First-principles data

When RbK2Np3S8 [Cm] is calculated with r2SCAN+rVV10, the unit cell volume (28 atoms) is 877.8 Å³.

We ran DFT (r2SCAN) on orthorhombic HfCa6Se5S3 [#42] and found that its volume of the conventional unit cell (Z = 4) is 1564 Å³.

When monoclinic AlGaBP3 [#8] is calculated with DFT (r2SCAN), the volume of the conventional unit cell is 206.5 Å³ and the number of atoms in the cell is 12.

When hexagonal Ni6Ca2P3 [#189] is calculated with DFT (r2SCAN), the volume of the conventional unit cell is 153.9 Å³ and the number of formula units Z is 1.

We ran DFT (r2SCAN) on trigonal Al2Co2FeTi [#164] and found that its unit cell volume (Z = 1) is 70.38 Å³.

We ran r2SCAN+SOC on tetragonal Mo3Ti5 [#123] and found that its cell volume (Z = 1) is 130.2 Å³ and its volume per atom is 16.28 Å³.

When tetragonal PdGaAu2Zr8 [#89] is calculated with DFT (PBEsol), the volume of the conventional unit cell is 241.3 Å³ and the number of atoms in the cell is 12.

When monoclinic Cd2SSe [#8] is calculated with DFT (LDA), the volume of the unit cell is 622.7 Å³ and the number of formula units Z is 6.